Calculated properties

Calculations on a neutral Sc vacancy in ScZn2Ge (P4/mmm) (32-atom cell, from the pure elements) with HSE06 (remark: doubtful: it includes the strain energy of another functional's geometry) yield a defect formation energy of 2.63 eV.